First-principles data

In4Se3 (space group Pnnm), self-trapped hole | r2SCAN+rVV10 (remark: no self-trapped carrier was found) | trapping energy 0.00 eV
B-type Sc2O3 (space group C2/m), self-trapped electron | DFT-r2SCAN | trapping energy 0.24 eV | level below conduction band 0.85 eV | distortion energy 0.61 eV
HgMg3S4 (space group #31), self-trapped electron | DFT-r2SCAN (remark: no self-trapped carrier was found) | trapping energy 0.00 eV
K7BaY2B15O30 (space group R32), self-trapped electron | DFT-r2SCAN | trapping energy 0.29 eV | level below conduction band 2.30 eV | distortion energy 2.01 eV
AgCdInSe3 (space group #8), self-trapped electron | r2SCAN+rVV10 (remark: no self-trapped carrier was found) | trapping energy 0.00 eV
Ag4HgGe2S7 (space group Cc), self-trapped electron | DFT-r2SCAN (remark: no self-trapped carrier was found) | trapping energy 0.00 eV
Bi2Ca2Se5 (space group #164), self-trapped electron | r2SCAN+rVV10 (remark: no self-trapped carrier was found) | trapping energy 0.00 eV
CdBeTe2 (space group I-42d), self-trapped electron | r2SCAN+rVV10 (remark: no self-trapped carrier was found) | trapping energy 0.00 eV
half-Heusler TaCoSn (space group F-43m), self-trapped hole | DFT-r2SCAN (remark: no self-trapped carrier was found) | trapping energy 0.00 eV
As4CdIn4S (space group #160), self-trapped electron | r2SCAN+rVV10 (remark: no self-trapped carrier was found) | trapping energy 0.00 eV
O9Te4 (space group #148), self-trapped hole | r2SCAN+rVV10 | trapping energy 0.37 eV | level above valence band 1.13 eV | distortion energy 0.76 eV
BaZrF6 (space group Cmme), self-trapped hole | DFT-r2SCAN | trapping energy 2.06 eV | level above valence band 5.11 eV | distortion energy 3.05 eV
GeLi2S4Sr (space group #121), self-trapped hole | DFT-r2SCAN (remark: no self-trapped carrier was found) | trapping energy 0.00 eV
AuBaFS (space group #67), self-trapped hole | DFT-r2SCAN (remark: no self-trapped carrier was found) | trapping energy 0.00 eV
Ba5Bi2O10 (space group #9), self-trapped electron | DFT-r2SCAN | trapping energy 0.60 eV | level below conduction band 1.51 eV | distortion energy 0.91 eV
α-SrSiO3 (space group C2/c), self-trapped hole | DFT-r2SCAN | trapping energy 0.90 eV | level above valence band 2.38 eV | distortion energy 1.48 eV | hopping barrier 0.43 eV
calcium carbide (space group #139), self-trapped electron | DFT-r2SCAN (remark: no self-trapped carrier was found) | trapping energy 0.00 eV
M-type holmium tantalate, self-trapped electron | DFT-r2SCAN | trapping energy 0.63 eV | level below conduction band 1.62 eV | distortion energy 0.99 eV | hopping barrier 0.16 eV
LaO9V3 (space group #11), self-trapped hole | DFT-r2SCAN | trapping energy 0.57 eV | level above valence band 1.34 eV | distortion energy 0.77 eV | hopping barrier 0.22 eV
K3PaS6Sn2 (space group #12), self-trapped hole | r2SCAN+rVV10 (remark: no self-trapped carrier was found) | trapping energy 0.00 eV
P2S6SbTl (space group #4), self-trapped electron | r2SCAN+rVV10 | trapping energy 0.40 eV | level below conduction band 1.17 eV | distortion energy 0.77 eV | hopping barrier 0.19 eV
As3Be2PSi2 (space group #5), self-trapped electron | DFT-r2SCAN (remark: no self-trapped carrier was found) | trapping energy 0.00 eV
aluminum tetraoxycarbide (space group #36), self-trapped electron | DFT-r2SCAN (remark: no self-trapped carrier was found) | trapping energy 0.00 eV
barium pentafluoroaluminate (space group #14), self-trapped hole | DFT-r2SCAN | trapping energy 1.93 eV | level above valence band 4.66 eV | distortion energy 2.73 eV